Calculated properties

At the DFT-r2SCAN level, CdZnGe2O6 in P21/c shows an E_f of -1.7 eV per atom. According to DFT-PBE, ScH2 in No. 225 (on the lattice of LuH2) has a lowest optical phonon frequency at Γ (imaginary shown as negative) of 777.4 cm^-1. At the DFT-r2SCAN level, Cs2KAgF6 in No. 225 shows a calculated density of 4.48 g/cc, an E_hull (compound itself excluded from the hull) of -61 meV/atom and an E_coh of 3.41 eV per atom. According to DFT-r2SCAN, NaLi5O3 in No. 166 has a calculated density of 1.99 g/cc, an E_hull (compound itself excluded from the hull) of 53 meV/atom and an E_coh of 3.77 eV per atom. According to DFT-PBE, Zr5Al3 in No. 140 has a calculated density of 5.39 g/cc, an E_hull (compound itself excluded from the hull) of 39 meV/atom, an E_coh of 5.54 eV per atom and a N(EF) of 1.06 per eV per atom. In experiments on Zr5Al3 (phase not stated), the density is 5.392 g/cm³ (X-ray density). According to r²SCAN+rVV10, CoTeSeCl in No. 12 has an atomic volume of 22 Å3/atom. According to r²SCAN+rVV10, ScTiPt2 in No. 225 has a calculated density of 12.11 g/cc, an E_coh of 6.36 eV per atom and a N(EF) of 0.99 per eV per atom. At the PBE+D3(BJ) level, a (0 1 0)-oriented surface of ordered Sn0.5Ge0.5O2 in No. 65 (13.1 Å film) shows a valence band maximum below the vacuum level of 7.4 eV. According to rigid-ion Morse (force field), rutile SnO2 in No. 136 (started as Pnnm) has an energy relative to the rutile phase of 0.000 meV/atom. According to r²SCAN+rVV10, MgS in No. 216 (temperature: 300) has a phonon thermal conductivity κph in the direction where it is highest, from the Boltzmann equation with r2SCAN at room temperature of 42.04 W/m-K, an average lattice thermal conductivity κL at room temperature without isotope scattering (Boltzmann transport equation, r2SCAN) of 44.42 W/m-K, a relative weight of four-phonon processes in the scattering of heat-conducting phonons at room temperature (r2SCAN Boltzmann transport) of 12 % and a phonon mean free path at 50% cumulative lattice thermal conductivity at room temperature (BTE, r2SCAN) of 62.0 nm. At the DFT-PBEsol level, Pb2SnTiS6 in Amm2 (at 1 GPa) (remark: doubtful) shows an electron effective mass of 0.77 m_e. According to r²SCAN+rVV10, OsSb2Te in No. 2 has an atomic volume of 25 Å3/atom.